DFT results

With r2SCAN+rVV10, we obtain for LiLaBiSb [No. 63] a density ρ of 7.16 g/cc, an energy relative to competing phases of 219 meV per atom, a cohesive energy (E_coh) of 3.59 eV per atom and a D(E_F) of 0.39 per eV per atom.

Calculations on Rb2NiPdF6 [P4/mmm] with r2SCAN+U yield a density ρ of 5.08 g/cc and an energy relative to competing phases of 7 meV per atom.

With r2SCAN+U, we obtain for VReBr₆ [No. 157] a magnetic moment per atom of 0.00 μ_B/atom.

With PBE, we obtain for rock-salt MgSe [Fm-3m] an average volume per atom of 20.8 Å³ per atom.

With r²SCAN, we obtain for LiNpO4 [R-3m] a density ρ of 7.61 g/cc and a cohesive energy (E_coh) of 5.43 eV per atom.

With r2SCAN+rVV10, we obtain for BaTiS₃ [No. 9] a magnetic moment per atom of 0.00 μ_B/atom.

With the Bethe-Salpeter equation (on r2SCAN's bands), we obtain for Sc(SO₄)Cl [No. 62] a S_1 exciton binding energy (BSE) of 1.605 eV, an energy separation from S_1 to the first bright excitonic state of 224 meV, an energy of the first non-dark singlet exciton relative to the lowest singlet of 224 meV and a singlet–triplet exchange splitting of the lowest exciton of 49.9 meV.

With r2SCAN+U, we obtain for Li₂Co₃VO₈ [No. 166] a density ρ of 4.78 g/cc and an energy relative to competing phases of 63 meV per atom.

Calculations on a freestanding sheet of MoReS₂Te₂ [No. 8] (1 monolayer) with PBE+D3(BJ) yield an energy of cleavage of 0.73 J/m^2.

With PBE+D3(BJ), we obtain for Hg₃S₂Te [No. 5] (+1.2% biaxial strain parallel to (100)) an average volume per atom of 26.4 Å³ per atom.

Calculations on ScCo₂Sn₃ [No. 115] with r²SCAN yield an average volume per atom of 19.2 Å³ per atom.

Calculations on PdBi [P63/mmc] with PBE yield a density of electronic states g(E) within roughly 0.2 eV on either side of the Fermi level of 0.491 states/eV per atom and a Fermi-surface average of v_F of 8.214 10⁵ m/s.

With r2SCAN+rVV10, we obtain for C38-type MnAlGe a ΔH_f of -0.21 eV per atom.

With r2SCAN+U, we obtain for GeVBr₂Cl₂ [No. 24] a largest site-resolved magnetic moment of 2.51 μB, a net magnetization of 0.00 T and an energy of the lowest non-ferromagnetic order relative to the ferromagnetic state of -4.2 meV per magnetic atom.

With r²SCAN, we obtain for Pb₂MgF₆ [No. 41] a computed energy band gap of 5.21 eV.

With RPBE, we obtain for YPS₄ [No. 82] a hole conductivity effective mass (directional harmonic mean) of 0.600 m0.